Simulation summary

| crystal | symmetry | system | functional | remark | result | observed |
|---|---|---|---|---|---|---|
| Ge1 S3 Si1 | P2₁/c, monoclinic | Hᵢ | HSE06 hybrid DFT | - | (-/+) level relative to the valence band maximum 1.47 eV; (-/+) level's depth below the conduction band minimum 1.42 eV | - |
| HfO2 | Pca21 | Al on Hf's site next to interstitial H | r2SCAN meta-GGA | - | (2-/0) level relative to the valence band maximum 3.64 eV | - |
| carborundum (SiC) | P3m1, trigonal | P_C, on the 1a site, fractional coordinates 0, 0, 0.55 | DD-RSH-CAM | - | (0/+) level relative to the valence band maximum 2.81 eV; (0/+) level's depth below the conduction band minimum 0.05 eV | SiC (4H, P63mc): defect level below the conduction band 93 meV (for P, donor, deeper of two levels), defect level below the conduction band 93 meV (for P, donor) |
| Ba2 Ca1 O6 Pd3 | Fmmm, orthorhombic | La_Ca | HSE06 hybrid DFT | - | (0/+) level relative to the valence band maximum 1.88 eV; (0/+) level's depth below the conduction band minimum 1.18 eV | - |
| Ag2CdO4 | I41/a | interstitial Cd | HSE06 hybrid DFT | further charges may be stable | (0/2+) level relative to the valence band maximum 1.50 eV; (0/2+) level's depth below the conduction band minimum 0.65 eV | - |
| Cu2 Ga1 In1 Se2 Te2 | C2, monoclinic | Hᵢ | r²SCAN+rVV10 with HSE06 band edges | - | (-/+) level relative to the valence band maximum 0.60 eV; (-/+) level's depth below the conduction band minimum 0.37 eV | - |
| Rb2Cd(SeO3)2 | R-3m | Li on Cd's site | r²SCAN with HSE06 band edges | further charges may be stable | (-/0) level relative to the valence band maximum 1.16 eV; (-/0) level's depth below the conduction band minimum 4.28 eV | - |
| a-Al₀.₂₅Hf₀.₁₂₅O₀.₆₂₅ | - | Zn_Al, average over sites | r2SCAN meta-GGA | the same calculation in HSE06 failed its lab check; a learned potential made the glass | (-/0) level relative to the valence band maximum 0.47 eV | - |
| Al1 Cu1 Se1 Te1 | Cc, monoclinic | Mg_Cu | r²SCAN with HSE06 band edges | further charges may be stable | (-/+) level relative to the valence band maximum 2.01 eV; (-/+) level's depth below the conduction band minimum 0.15 eV | - |
| ordered In₀.₂₅Al₀.₇₅N | Cm, monoclinic | Nᵢ | r²SCAN with HSE06 band edges | - | (+/2+) level relative to the valence band maximum 0.32 eV; (+/2+) level's depth below the conduction band minimum 3.18 eV; (0/+) level relative to the valence band maximum 1.72 eV; (0/+) level's depth below the conduction band minimum 1.78 eV; (-/0) level relative to the valence band maximum 2.42 eV; (-/0) level's depth below the conduction band minimum 1.08 eV | - |
| m-zirconium(IV) oxide | - | Hᵢ-Cl_O associate | HSE06 hybrid DFT | - | (2+/4+) level relative to the valence band maximum 0.39 eV; (2+/4+) level's depth below the conduction band minimum 4.81 eV; (0/2+) level relative to the valence band maximum 3.81 eV; (0/2+) level's depth below the conduction band minimum 1.40 eV; (-/0) level relative to the valence band maximum 4.92 eV; (-/0) level's depth below the conduction band minimum 0.28 eV | - |
| H10 N6 P2 S1 | P2₁/c, monoclinic | Hᵢ | HSE06 hybrid DFT | - | (-/+) level relative to the valence band maximum 3.23 eV; (-/+) level's depth below the conduction band minimum 2.42 eV | - |
| cubic diindium trioxide | - | V_O | HSE06 hybrid DFT | further charges may be stable | (+/2+) level relative to the valence band maximum 2.45 eV; (+/2+) level's depth below the conduction band minimum 0.14 eV | - |
| Mg2Ge3O8 | C2/m | interstitial Ge | HSE06 hybrid DFT | - | (2+/4+) level relative to the valence band maximum 2.90 eV; (2+/4+) level's depth below the conduction band minimum 2.42 eV; (2-/-) level relative to the valence band maximum 4.48 eV; (2-/-) level's depth below the conduction band minimum 0.83 eV | - |
| Al1 Cu2 Ga1 O4 | P3̄m1, trigonal | N_O, 2d site at (1/3, 2/3, 0.09) | HSE06 hybrid DFT | further charges may be stable | (-/0) level relative to the valence band maximum 0.65 eV; (-/0) level's depth below the conduction band minimum 2.24 eV | - |
| BeCdSi2P4 | I-4 | As on Si's site, site 2d at 0 0.5 0.75 | r²SCAN with HSE06 band edges | - | (0/+) level relative to the valence band maximum 1.56 eV; (0/+) level's depth below the conduction band minimum 0.50 eV; (-/0) level relative to the valence band maximum 1.86 eV; (-/0) level's depth below the conduction band minimum 0.20 eV | - |